barium hexafluoronickelate(IV) (R-3m, No. 166) (element: F) was studied in an NMR calculation (GIPAW in PBEsol), where its maximum ¹⁹F shielding span equals 165 ppm.